DFT results

crystal; space group; system; theory; remark; result
rhombohedral Ga₄AlP₂As₃; R3m; -; PET-OMat-S (machine-learned potential); -; "wavenumber of the lowest-lying optical phonon at the Brillouin zone centre (negative if imaginary) 44.63 cm⁻¹; average lattice thermal conductivity at 300 K 25.06 W m⁻¹ K⁻¹; lattice thermal conductivity perpendicular to the c axis at 300 K 29.08 W m⁻¹ K⁻¹; mean phonon thermal conductivity κph at 300 K, excluding phonon-isotope scattering 25.48 W m⁻¹ K⁻¹"
benitoite-type BaSi₄O₉; -; -; r2SCAN; -; "u_rms of Ba along c at 298 K 0.110 angstrom; rms displacement of Ba perpendicular to c at 298 K 0.083 angstrom; u_rms of Si along c at 298 K 0.059 angstrom; rms displacement of Si perpendicular to c at 298 K 0.058 angstrom; u_rms of O along c at 298 K 0.090 angstrom; rms displacement of O perpendicular to c at 298 K 0.079 angstrom"
trigonal ZnRu₂O₆; P321; -; r2SCAN; -; "u_rms of Zn along c at 298 K 0.084 angstrom; rms displacement of Zn perpendicular to c at 298 K 0.064 angstrom; u_rms of Ru along c at 298 K 0.050 angstrom; rms displacement of Ru perpendicular to c at 298 K 0.050 angstrom; u_rms of O along c at 298 K 0.070 angstrom; rms displacement of O perpendicular to c at 298 K 0.068 angstrom"
hexagonal NbIr₃; P6₃/mmc; -; r2SCAN; -; "real relative permittivity (n² − k²) at 633 nm 20; imaginary part of the dielectric constant at a wavelength of 633 nm 30"
monoclinic HgMnF₆; C2/m; -; LDA; doubtful: it includes the strain energy of another functional's geometry; formation energy -2.10 eV/atom
La3AgSiSe7; P63; Ag on La's site; r²SCAN with HSE06 band edges; -; "unpaired-electron count n_unp at a net charge of 0 0.00; unpaired-electron count n_unp at a net charge of -1 1; unpaired-electron count n_unp at a net charge of -2 0.00"
Pd8Si2As; C2/m; -; r2SCAN; -; "elastic constant C11 206 GPa; elastic constant C12 141 GPa; elastic constant C13 134 GPa; elastic constant C22 239 GPa; elastic constant C23 175 GPa; elastic constant C33 206 GPa"
tetragonal CoRhPd; I4mm; -; r2SCAN; -; "site-projected magnetic moment of Co 2.28 Bohr magnetons; site-projected magnetic moment of Rh 0.94 Bohr magnetons; site-projected magnetic moment of Pd 0.37 Bohr magnetons"
trigonal Rb₂Y₂TeSe₃; P3m1; -; r²SCAN+rVV10; -; "normalized first moment of the occupied Te 5p projected density of states about the VBM -1.59 eV; n(Se 4p) per atom summed over filled states 4.9; normalized first moment of the occupied Se 4p projected density of states about the VBM -2.26 eV"
hexagonal NaO(101̄0)/cubic perovskite RbCaF₃(110); -; -; r²SCAN+rVV10; -; "work of separation per unit area 1.47 J m⁻²; shortest nearest-neighbor distance across the interface 2.07 angstrom; dipole-induced potential shift at the interface -1.71 eV"
SiSn (Sn content 12.5%)/SiGe (Ge content 34.375%) heterojunction on Si₀.₇₅Ge₀.₂₅(001); -; -; HSE06+SOC; -; "conduction-band edge of the second layer above that of the first layer 0.145 eV; valence-band edge of the first layer above that of the second layer 0.130 eV; calculated energy gap of the first layer 0.721 eV; calculated energy gap of the second layer 0.996 eV"
tetragonal Co₃Al₂; P4/mmm; -; r2SCAN; -; calculated band gap 0.00 eV
orthorhombic Pt₇Ag₃; Amm2; interstitial F atom; r2SCAN; -; "binding energy for single-F insertion -0.67 eV; volume occupied by a single inserted F atom 17.3 Å3; net cell magnetic moment change ΔM for one added F atom 0.00 Bohr magnetons"
monoclinic YAg₃Sc₂Se₆; C2/m; -; r2SCAN; -; "EFG Vzz (Y) 2.11 ×10²¹ V/m²; η of the EFG at Y 0.22; EFG Vzz (Sc) 0.24 ×10²¹ V/m²; η of the EFG at Sc 0.59; Sc quadrupolar coupling magnitude 1.28 MHz; highest NQR transition frequency for Sc 0.265 MHz"
orthorhombic LiCm₂HO₃; Immm; -; r2SCAN; -; "mh* along a 0.94 m₀; m*h,b 1.4 m₀; hole effective mass along c 9.6 m₀"
PbSb2O6-type CaSb2O6; P-31m; holes; r²SCAN+SOC; -; "maximum PF/τ at 300 K 18 ×10¹⁰ W/(m K² s); maximum PF/τ at 600 K 27 ×10¹⁰ W/(m K² s); maximum PF/τ at 900 K 29 ×10¹⁰ W/(m K² s)"
post-perovskite MgGeO₃; Cmcm; Ge vacancy defect; r²SCAN with HSE06 band edges; further charges may be stable; "unpaired-electron count n_unp at a net charge of 0 0.00; unpaired-electron count n_unp at a net charge of -3 1; unpaired-electron count n_unp at a net charge of -4 0.00"
trigonal Ti₂Ni₃Zn; P3̄m1; -; r2SCAN; -; "free-carrier plasma frequency 2.68 eV; square root of the mean-square Fermi velocity 2.17 ×10⁵ m/s; bulk resistivity × electron mean free path 15.9 ×10⁻¹⁶ Ω m²; smallest intraband plasma frequency 2.60 eV; largest principal value of ωp 2.85 eV; ρ × λ (best axis) 14.4 ×10⁻¹⁶ Ω m²"
monoclinic Cs₂MgBe₂S₄; C2/m; -; r2SCAN; -; "ΔE_hull 43 meV per atom; cohesive energy 3.86 eV/atom; density ρ 3.57 g/cm³"
monoclinic K₂LaBiO₄; P2/m; -; r2SCAN; -; "ΔE_hull 57 meV per atom; cohesive energy 4.55 eV/atom; density ρ 5.67 g/cm³; ΔHf (incl. SOC) -2.078 eV/atom"
InGaZnO4; P2/m; N on O's site next to W on In's site, an ordered alloy; r2SCAN; -; transition level ε(+2/+1) measured from the VBM 1.65 eV
defect chalcopyrite ZnGa2Se4; I-4; Ga vacancy, site 2b at 0 0 0.5, in the growth that favours it most; r²SCAN with HSE06 band edges; further charges may be stable; "defect formation energy ΔHD,q (q = +3, EF = EV) 1.19 eV; defect formation energy ΔHD,q (q = +2, EF = EV) 1.29 eV; defect formation energy ΔHD,q (q = +1, EF = EV) 1.84 eV; defect formation energy ΔHD,q (q = 0, EF = EV) 2.83 eV; defect formation energy ΔHD,q (q = -1, EF = EV) 3.38 eV; defect formation energy ΔHD,q (q = -2, EF = EV) 4.58 eV"
Cu₂MnAl Heusler alloy; -; face: (1 0 0); PBEsol, with faces that a learned potential relaxed and DFT didn't; -; E_form of a 5 nm particle from MLFF-relaxed slabs not re-relaxed in DFT 0.092 eV/atom
Im-3m Fe(111) on P-3m1 PdTe2(0001); -; -; r²SCAN+rVV10; -; "work of separation per unit area 2.84 J m⁻²; shortest nearest-neighbor distance across the interface 2.63 angstrom; contact potential difference (CPD) -1.02 eV"